Simulation summary

## cubic Yb(110)/tetragonal MgF2(110)
r2SCAN+rVV10 with HSE06 band edges results
remark: this method failed a lab check: a barrier's change between two metals on one substrate
electron barrier: 1.56 eV
hole barrier: 8.07 eV

## TlPaWO6 in Imma
HSE06 hybrid DFT results
calculated band gap: 3.42 eV

## TiTa6Mo5 in Cmmm
r2SCAN meta-GGA results
electrons per atom (filled shells, Ti 3d): 2.8
band centre from the Fermi level (filled shells, Ti 3d): -1.38 eV
electrons per atom (filled shells, Ta 5d): 3.9
band centre from the Fermi level (filled shells, Ta 5d): -2.00 eV
electrons per atom (filled shells, Mo 4d): 5.4
band centre from the Fermi level (filled shells, Mo 4d): -1.98 eV

## WSb2O6 in P-1, #2, antimony self-interstitial
r2SCAN with HSE06 band edges results
remark: further charges may be stable
zero phonon line (electron capture at charge +5): 1.52 eV
relaxation energy (electron capture at charge +5): 1.06 eV

## CuInP2Se6 in P-31c
r2SCAN+rVV10 results
electrons per atom (filled shells, Se 4p): 4.4
band centre from the valence band top (filled shells, Se 4p): -3.39 eV

## calcium cobalt nitride (Ca3CoN3) in P6_3/m, #176
r2SCAN meta-GGA results
electrons per atom (filled shells, Co 3d): 7.2
band centre from the valence band top (filled shells, Co 3d): -3.54 eV
electrons per atom (filled shells, N 2p): 4.6
band centre from the valence band top (filled shells, N 2p): -2.42 eV

## Pd-Cu compound Pd7Cu2 in C2/m, #12
DFT (PBEsol) results
elastic Debye temperature: 316.3 K

## ScTiW4 in F-43m
r2SCAN meta-GGA results
density: 12.94 g/cm³
mean distance to the nearest neighbour: 2.809 Å
lattice constant a: 7.520 Å
mean distance from the Ti site to its 16 nearest neighbours: 3.153 Å

## Pt-Bi compound Pt2Bi in C2/m, #12
r2SCAN meta-GGA results
elastic constant (C46): 10.8 GPa

## rock-salt LiF(100)/cubic MgS(100) heterostructure
r2SCAN+rVV10 with HSE06 band edges results
valence offset (film less substrate): -4.20 eV
conduction offset (film less substrate): 3.81 eV

## barium chromium tin oxide (Ba3CrSn2O9) in C2/m, #12
r2SCAN+U results
shear modulus: 106 GPa
Young's modulus: 261 GPa
Poisson ratio: 0.23
density: 6.98 g/cm³
hydrostatic bulk modulus: 162 GPa
universal anisotropy index: 0.02

## Nb-V-Rh compound Nb2V3Rh in P6_3/mmc, #194
r2SCAN meta-GGA results
quadrupole coupling size (V): 3.52 MHz
highest NQR line (V): 0.741 MHz
field gradient Vzz (Rh): -1.92 ×10²¹ V/m²
field gradient's asymmetry (Rh): 0.00

## zirconium molybdenum sulfide (ZrMoS4) in Pm, #6
GFN1-xTB (tight binding) results
remark: doubtful: it relaxed to a cell whose proportions differ from the given one's by over 8%; without LO-TO splitting
top optical phonon: 339 cm⁻¹

## nickel tin germanide (NiSnGe) in F-43m, #216, Sn-119 Mossbauer data
r2SCAN meta-GGA results
isomer shift against CaSnO3 or SnO2 (Sn): 1.91 mm/s
quadrupole splitting (Sn): 0.00 mm/s

## potassium strontium chromium oxide (K2SrCr2O8) in R-3m, #166, holes
HSE06+SOC results
highest power factor over relaxation time (300 K): 9.5 ×10¹⁰ W/(m K² s)
highest power factor over relaxation time (600 K): 20 ×10¹⁰ W/(m K² s)
highest power factor over relaxation time (900 K): 23 ×10¹⁰ W/(m K² s)

## amorphous Zr93Si7 oxynitride with 29% N
r2SCAN+rVV10 results
remark: a learned potential made the glass
density: 5.370 g/cm³
Young's modulus: 135 GPa
mean coordination of the cations: 5.99
mean bond length: 2.129 Å
formation energy: -2.99 eV/atom

## gold ruthenium oxide (AuRuO2) in C2/m, #12
r2SCAN meta-GGA results
largest atomic moment: 0.77 μB
magnetisation: 0.00 T
size of the spin polarisation at Fermi level: 0.00 %

## calcium rhodium silicide (Ca2Rh3Si) in R-3m, #166
r2SCAN meta-GGA results
bulk modulus: 129 GPa

## thallium strontium manganese iodide (TlSrMnI5) in C2/c, #15
r2SCAN+U+rVV10 results
volume: 44.3 Å³ per atom

## GeO in Pbcm
HSE06 hybrid DFT results
electronic permittivity: 5.43
refractive index: 2.33
birefringence: 0.207
reflectance below the gap: 0.160
electronic polarisability: 4.23 Å³ per formula unit
observed: GeO (amorphous): refractive index = 1.78

## Mg2Ge2As3P in C2
r2SCAN meta-GGA results
isochoric specific heat at 298 K: 0.403 J/(g K)

## Mo-Zn compound MoZn3 in Pm-3m, #221
r2SCAN meta-GGA results
shear modulus: 88.9 GPa
Young's modulus: 224 GPa
Poisson ratio: 0.26
density: 8.66 g/cm³
hydrostatic bulk modulus: 154 GPa
universal anisotropy index: 0.18

## KLiTlBi in R3m
r2SCAN+rVV10 results
energy of formation: -0.40 eV per atom

## radium gallium oxide (Ra3GaO5) in I4/mcm, #140
r2SCAN meta-GGA results
energy of formation: -2.39 eV per atom

## manganese gold telluride (Mn2Au2Te) in Cmcm, #63
r2SCAN+rVV10 results
energy of formation: -0.30 eV per atom

## Sc6Ru5Ir in Immm, 193Ir Mössbauer spectrum
r2SCAN meta-GGA results
isomer shift against Ir metal (Ir): 1.36 mm/s

## Sr-In-Bi compound Sr2In3Bi3 in Pmmm, #47
r2SCAN+rVV10 results
width of hyperbolic range: 0.00 eV
mean interband ε2 from 800 to 2500 nm: 57

## PuCl2F2 in Cmmm, #65
r2SCAN+rVV10 results
electron mass (along c): 7.0 m_e
electron mass (along a): 28 m_e
electron mass (along b): 39 m_e

## emplectite BiCuS2, nitrogen replacing sulfur, site 4c at 0.38 0.25 0.68
r2SCAN+rVV10 with HSE06 band edges results
remark: further charges may be stable
unpaired electrons (charge 0): 1
unpaired electrons (charge -1): 0.00

## In2(CN2)3 in R-3c, #167, indium on the nitrogen site
r2SCAN with HSE06 band edges results
emission width at 300 K (electron capture at charge +4): 0.45 eV

## CsNCl in P2_1/c, #14
r2SCAN+SOC results
valence spin splitting: 0.00 meV
valence spin splitting coefficient α: 0.00 eV Å
conduction spin splitting: 0.00 meV
conduction spin splitting coefficient α: 0.00 eV Å

## mercury zinc sulfide (Hg2ZnS3) in Cmc2_1, #36, (110) facet, S-terminated, with HgZnS beneath
r2SCAN meta-GGA results
surface energy: 0.32 J/m²